Calculations on ScGa(BO3)2 (space group R-3) with a fit to the RPA's screening (on r²SCAN's bands) yield an inverse screening length of 1.50 Å⁻¹.